Calculations on Pt6ZnSn (space group P4/mmm) with r²SCAN yield a permittivity at 633 nm (ε1) of 3.6 and a permittivity at 633 nm (ε2) of 41.
With r²SCAN, we obtain for Ti3In (space group I4/mmm) an interband ε2 (3 eV) of 15 and an interband ε2 (5 eV) of 6.3.